Computed values

crystal, symmetry, case, method, initial state part of the shift [eV]
Cu₄FeGe₂S₇, C2, "Fe 2p core electrons, reference: LaFePO, in space group 129", r2SCAN meta-GGA, 0.38